First-principles data

Within r2SCAN, Y5Se7 in C2/m is found to have an average interband ε2 from 800 to 2500 nm of 3.6, a mean absorption cross section per unit volume of a small sphere in water at wavelengths from 700 to 1350 nm of 7.1 μm² per μm³ and a mean absorption cross section per unit volume of a small sphere in water at wavelengths from 400 to 700 nm of 1.8 μm² per μm³.
Within r2SCAN, PtGaAl in F-43m is found to have an average interband ε2 from 800 to 2500 nm of 20.8, a mean absorption cross section per unit volume of a small sphere in water at wavelengths from 700 to 1350 nm of 1.5 μm² per μm³ and a mean absorption cross section per unit volume of a small sphere in water at wavelengths from 400 to 700 nm of 40.3 μm² per μm³.
CaZrPt2As2 in P63/mmc was studied in r2SCAN, where its average interband ε2 from 800 to 2500 nm equals 19.2, its mean absorption cross section per unit volume of a small sphere in water at wavelengths from 700 to 1350 nm equals 9.6 μm² per μm³ and its mean absorption cross section per unit volume of a small sphere in water at wavelengths from 400 to 700 nm equals 10.7 μm² per μm³.
CaGaN in P4/nmm was studied in r2SCAN, where its average interband ε2 from 800 to 2500 nm equals 8.8, its mean absorption cross section per unit volume of a small sphere in water at wavelengths from 700 to 1350 nm equals 6.6 μm² per μm³ and its mean absorption cross section per unit volume of a small sphere in water at wavelengths from 400 to 700 nm equals 27.8 μm² per μm³.